Simulation summary

* WMo2Se2S4 (P3m1): r2SCAN+rVV10 energy difference ΔE (non-polar reference minus polar structure) 84.1 meV per atom